First-principles data

ordered Ba₀.₅Ca₀.₅Bi₂O₄ in R3m, #160; r2SCAN; energy separation between the two highest valence bands 0.60 eV